DFT-r2SCAN run on monoclinic K₆Ta₅V₅O₂₈ (space group #8) finished: ρ = 5.05 g cm⁻³, formation energy ΔEcp relative to the most competing phases = 25 meV/atom, cohesive energy = 6.11 eV atom⁻¹
DFT-r2SCAN run on monoclinic Sc₃Nb₂C₄ (space group #12) finished: density of states at the Fermi level = 0.38 per eV per atom
DFT-r2SCAN run on orthorhombic Sr₂Au₃Al (space group #25) finished: real part of the relative permittivity at 633 nm = -6.2, imaginary part of the relative permittivity at 633 nm = 6.7
r2SCAN+U run on cubic Na₄AgCu₃F₁₂ (space group #204) finished: magnetization = 0.093 T, spin polarization of the density of states at the Fermi level = 100 %
DFT-r2SCAN run on gamma-selenium dioxide (remark: signs depend on the cell's orientation) finished: nonlinear optical coefficient d33 = -6.45 pm/V, nonlinear optical coefficient d31 = -6.04 pm/V, nonlinear optical coefficient d32 = -1.53 pm/V
DFT-r2SCAN run on hexagonal CrMnGaC (space group #186) finished: Cr 3d PDOS at EF (states/eV/Cr atom) = 0.64, Mn 3d PDOS at EF (states/eV/Mn atom) = 0.17, Ga 4s PDOS at EF (states/eV/Ga atom) = 0.031, Ga 4p PDOS at EF (states/eV/Ga atom) = 0.085, C 2p PDOS at EF (states/eV/C atom) = 0.088
DFT-r2SCAN run on tetragonal SrAu₄Ga₄ (space group #137) finished: V/N = 20.2 Å³/atom
DFT-r2SCAN run on rhombohedral AlSiCN (space group #160) finished: net spin moment = 0.00 μB/atom
DFT-HSE06 run on trigonal CsSrDyBr₆ (space group #163) (remark: 4f levels left out) finished: computed band gap = 6.01 eV
DFT-r2SCAN run on LaIr2GeP (space group P4/nmm) finished: plasma frequency ωp = 3.78 eV, RMS Fermi velocity = 4.77 ×10⁵ m/s, figure of merit ρ0λ = 16.9 ×10⁻¹⁶ Ω m², minimum plasma frequency = 2.60 eV, highest plasma frequency ωp in any direction = 4.25 eV, ρλ product along the best axis = 13.6 ×10⁻¹⁶ Ω m²
DFT-r2SCAN run on tetragonal LaCuAsP (space group #139) finished: bare conduction-electron plasma energy Ep = 4.96 eV, minimum principal-axis bare plasma energy ħω_p,min = 0.88 eV, lowest-energy plasmon = 15.14 eV, absorptance averaged over the solar spectrum in the opaque limit = 48 %, fraction of daylight transmitted by a 10-nm-thick film = 37 %, spectral width of the hyperbolic regime = 0.93 eV
r2SCAN+rVV10 run on triclinic C₈H₁₀O₄ (space group #2) finished: VB1–VB2 splitting = 0.10 eV